{"compound": "WPtNi₂", "space_group": "No. 119", "method": "EAM (force field)", "remark": "without LO-TO splitting", "highest zone-center phonon [cm-1]": 255}
{"compound": "Cr₃SeI₄Cl₃", "space_group": "No. 156", "method": "r2SCAN+U+rVV10", "effective density of valence states at 300 K [per cm³]": 6.2e+19, "distance to the next valence band of its spin [eV]": 0.00, "distance to the valence top of the other spin [eV]": 0.10}
{"compound": "ordered MgSe₀.₅S₀.₅", "space_group": "No. 227", "system": "temperature: 300", "method": "Boltzmann equation in PET-MAD, on a structure that the potential relaxed and DFT didn't", "mean lattice thermal conductivity at 300 K by the Boltzmann equation in a learned potential [W/(m K)]": 5.58, "lattice thermal conductivity in its best direction at 300 K by the Boltzmann equation in a learned potential [W/(m K)]": 5.58, "lattice thermal conductivity in its worst direction at 300 K by the Boltzmann equation in a learned potential [W/(m K)]": 5.58, "ratio of the best direction's lattice thermal conductivity to the worst's at 300 K by the Boltzmann equation in a learned potential": 1.00, "mean lattice thermal conductivity with one isotope of each element at 300 K by the Boltzmann equation in a learned potential [W/(m K)]": 5.66, "mean width of the phonons, as a share of their frequency, at 300 K by the Boltzmann equation in a learned potential [%]": 2.37}
{"compound": "Er2FeC4", "space_group": "Ibam", "method": "DFT-r2SCAN", "nearest neighbours (C–C) [Å]": 1.37, "nearest neighbours (Fe–C) [Å]": 1.90, "nearest neighbours (Er–C) [Å]": 2.36}
{"compound": "ordered In₀.₅Al₀.₅N", "space_group": "No. 26", "method": "GW (G₀W₀@r2SCAN)", "calculated band gap [eV]": 2.81, "measured": "In0.5Al0.5N (alloy, wurtzite, P63mc): optical gap 2.56 eV (film, sputtered on sapphire, degenerate n-type 10^20-10^21 cm-3, Burstein-Moss shifted)"}
{"compound": "MgMn(SeO₄)₂", "space_group": "No. 119", "method": "r2SCAN+U shifted to the HSE06 gap", "refractive index at long wavelengths": 1.81, "electronic permittivity": 3.29, "refractive index at 589 nm": 1.84, "birefringence at long wavelengths": 0.109, "birefringence at 589 nm": 0.113, "Abbe number": 43}
{"compound": "Sr₂IrIn₂", "space_group": "No. 12", "method": "DFT-r2SCAN", "shear modulus [GPa]": 18.5, "Young's modulus [GPa]": 48.7, "Poisson ratio": 0.32, "density [g/cm³]": 6.85, "hydrostatic bulk modulus [GPa]": 43.1, "universal anisotropy index": 1.4}
{"compound": "cristobalite-like BPO₄", "system": "CB electrons", "method": "HSE06 with spin–orbit coupling", "highest power factor over relaxation time (300 K) [×10¹⁰ W/(m K² s)]": 3.1, "highest power factor over relaxation time (600 K) [×10¹⁰ W/(m K² s)]": 8.6, "highest power factor over relaxation time (900 K) [×10¹⁰ W/(m K² s)]": 15}
{"compound": "Hf₂N", "space_group": "No. 141", "method": "DFT-r2SCAN", "shear modulus [GPa]": 98.7, "Young's modulus [GPa]": 253, "Poisson ratio": 0.28, "density [g/cm³]": 13.2, "hydrostatic bulk modulus [GPa]": 189, "universal anisotropy index": 0.15}
{"compound": "C7H7CuNO6", "space_group": "C2/c", "method": "r2SCAN+rVV10", "hole mass (along a) [m_e]": 4.8}
{"compound": "HfTiCoNi", "space_group": "No. 216", "method": "DFT-r2SCAN", "electrons per atom (filled shells, Hf 5d)": 3.3, "band centre from the Fermi level (filled shells, Hf 5d) [eV]": -2.64, "electrons per atom (filled shells, Ti 3d)": 2.9, "band centre from the Fermi level (filled shells, Ti 3d) [eV]": -2.08, "electrons per atom (filled shells, Co 3d)": 7.8, "band centre from the Fermi level (filled shells, Co 3d) [eV]": -2.52}
{"compound": "Ta₂RuRh", "space_group": "No. 139", "method": "DFT-r2SCAN", "field gradient Vzz (Ta) [×10²¹ V/m²]": 1.86, "field gradient's asymmetry (Ta)": 0.00, "quadrupole coupling size (Ta) [MHz]": 143, "highest NQR line (Ta) [MHz]": 30.5, "field gradient Vzz (Ru) [×10²¹ V/m²]": 1.06, "field gradient's asymmetry (Ru)": 0.00}
{"compound": "Zr₅ZnSi₃", "space_group": "No. 193", "method": "DFT-r2SCAN", "unscreened plasma energy of free electrons [eV]": 3.07, "least unscreened plasma energy over polarisations [eV]": 2.04, "lowest plasmon [eV]": 17.09, "sunlight absorbed by an opaque piece [%]": 47, "daylight through a 10 nm film [%]": 24, "width of hyperbolic range [eV]": 0.00}
{"compound": "Cu₂HgGeSe₂Te₂", "space_group": "No. 42", "system": "-1.6% equibiaxial strain in (010)", "method": "DFT-PBEsol", "lowest optical phonon at the zone centre (negative if imaginary) [cm⁻¹]": 29.93}
{"compound": "RbKSiTeS₂", "space_group": "No. 12", "method": "r2SCAN+rVV10", "nearest neighbours (Si–S) [Å]": 2.07, "nearest neighbours (Si–Te) [Å]": 2.46, "nearest neighbours (K–S) [Å]": 3.19, "nearest neighbours (Rb–S) [Å]": 3.32}
{"compound": "Y₂Co₅Ga₄", "space_group": "No. 69", "method": "DFT-r2SCAN", "magnetisation [T]": 0.32, "spin polarisation at Fermi level [%]": 33}
{"compound": "Ba2ZrSe2S2", "space_group": "I4/mmm", "method": "r2SCAN with spin–orbit coupling", "remark": "The undoped crystal's own electrons and holes change the coefficient by 10 μV/K or more up to 10¹⁸ per cm³ at 600 K and up to 10¹⁹ at 900 K, and the second set's often at heavier doping and lower temperature too. Those values, of which some even have their sign reversed, hang on the gap, and on giving electrons and holes the same relaxation time. r2SCAN usually makes a gap too narrow. HSE06 gives these bands a gap of 1.03 eV", "undoped Seebeck coefficient (a, 300 K) [μV/K]": -955, "undoped Seebeck coefficient (a, 600 K) [μV/K]": -502, "undoped Seebeck coefficient (a, 900 K) [μV/K]": -354, "undoped Seebeck coefficient (c, 300 K) [μV/K]": 1285, "undoped Seebeck coefficient (c, 600 K) [μV/K]": 823, "undoped Seebeck coefficient (c, 900 K) [μV/K]": 644}
{"compound": "Ba₃PAt₂", "space_group": "No. 12", "method": "r2SCAN+rVV10", "nearest neighbours (Ba–P) [Å]": 3.18, "nearest neighbours (Ba–At) [Å]": 3.51}
{"compound": "Ca₆ScS₈", "space_group": "No. 225", "method": "DFT-r2SCAN", "electrons per atom (filled shells, Sc 3d)": 1.6, "electrons per atom (filled shells, S 3p)": 5.2, "band centre from the Fermi level (filled shells, S 3p) [eV]": -1.31}
{"compound": "monoclinic HfO₂", "space_group": "No. 14", "system": "hydrogen at an interstitial site neighboring a native oxygen interstitial (Hᵢ–Oᵢ)", "method": "PBE0", "transition level above valence band (+1/-1) [eV]": 2.43, "transition level above valence band (-1/-3) [eV]": 5.04}
{"compound": "Cr₄AlTe₈(001)", "space_group": "No. 216", "system": "16.6 Å thick layer", "method": "DFT-HSE06", "remark": "doubtful: this k-mesh is coarse for a metal", "work function [eV]": 5.41}
{"compound": "P₄O₇Se", "space_group": "No. 2", "method": "r2SCAN+rVV10", "formation energy [eV/atom]": -1.68}
{"compound": "Co₃GaGe₂(101̄1)", "space_group": "No. 191", "system": "terminated by 2 Co over Ge and, on the other side, terminated by Ge over CoGa", "method": "DFT-r2SCAN", "mean surface energy [J/m²]": 1.83, "mean tensile surface stress averaged over directions [N/m]": 1.0}
{"compound": "Sc₃S₄", "space_group": "No. 12", "method": "DFT-r2SCAN", "elastic constant (C46) [GPa]": 5.2}
{"compound": "ordered V₃W₀.₇₅Mo₀.₂₅", "space_group": "No. 123", "method": "DFT-r2SCAN", "mean Bader basin volume (V) [Å³]": 11.9, "mean Bader basin volume (W) [Å³]": 20.4, "mean Bader basin volume (Mo) [Å³]": 18.7}
{"compound": "U₃O₈", "space_group": "No. 65", "method": "r2SCAN+U", "largest atomic moment [μB]": 0.89, "magnetisation [T]": 0.00, "lead of parallel spins over the best other order [meV per magnetic atom]": -12}
{"compound": "ordered Ba₀.₅Sr₀.₅PbI₄", "space_group": "No. 10", "method": "r2SCAN+rVV10", "quadrupole coupling size (Sr) [MHz]": 11.4, "highest NQR line (Sr) [MHz]": 1.87, "field gradient Vzz (Pb) [×10²¹ V/m²]": -3.50, "field gradient's asymmetry (Pb)": 0.38}
{"compound": "TlBa₂Sr₂V₃O₁₂", "space_group": "No. 142", "system": "temperature: 300", "method": "DFT-r2SCAN", "lattice thermal conductivity along c at 300 K by the Boltzmann equation in r2SCAN [W/(m K)]": 0.94}
{"compound": "Ni₅Au", "space_group": "No. 123", "method": "DFT-PBEsol", "remark": "without LO-TO splitting", "highest zone-center phonon [cm-1]": 280}
{"compound": "La₃TaO₇", "space_group": "No. 2", "system": "p-type conduction", "method": "r2SCAN with spin–orbit coupling", "remark": "The holes are so heavy that they may hop rather than move in bands, which the calculation assumes", "Seebeck coefficient at 600 K (doping 1e+18 per cm³) [μV/K]": 827, "Seebeck coefficient at 600 K (doping 1e+19 per cm³) [μV/K]": 628, "Seebeck coefficient at 600 K (doping 1e+20 per cm³) [μV/K]": 430, "Seebeck coefficient at 600 K (doping 1e+21 per cm³) [μV/K]": 232}
{"compound": "C19H15ClN4O", "space_group": "Cc", "method": "r2SCAN+rVV10", "electron mass (at 2° from the normal to the ab plane) [m_e]": 4.0, "electron mass (at 2° from a) [m_e]": 6.6, "electron mass (along b) [m_e]": 7.3}
{"compound": "hexagonal TaB₂(101̄1) on top of cubic GeTe(100)", "method": "r2SCAN+rVV10", "remark": "this method failed a lab check: work of separation", "work of separation [J/m²]": 1.21}